{"formula": "Ti4C3N", "sg": "Pm-3m, no. 221", "xc": "r2SCAN meta-GGA", "heat capacity per unit mass at 300 K [kJ/(kg K)]": 0.577, "electronic heat capacity [J/(mol K)]": 1.6}
{"formula": "Sc4Cd3Al", "sg": "P4/mmm, no. 123", "xc": "r2SCAN meta-GGA", "E above hull [meV atom⁻¹]": 4, "cohesive energy [eV per atom]": 3.22, "total DOS at the Fermi energy [per eV per atom]": 0.76, "bare linear specific-heat coefficient γb [mJ/(mol K²)]": 14.32, "density [g/cc]": 5.33}